Simulation summary

| Formula | Space group | Method | Result |
|---|---|---|---|
| monoclinic LiGaSSe | Cm, #8 | rVV10 | conventional cell volume 332.3 Å³; number of formula units Z 4 |
| trigonal zinc monosulfide | P3m1, #156 | r²SCAN | conventional cell volume 312.9 Å³; number of atoms in the cell 16 |
| monoclinic MgCd2S2Se | Cm, #8 | PBEsol | conventional cell volume (Z = 2) 301.6 Å³ |
| tetragonal Hf8Cr | I4/mmm, #139 | PBEsol | conventional cell volume (Z = 2) 364.7 Å³; volume per atom 20.26 Å³ |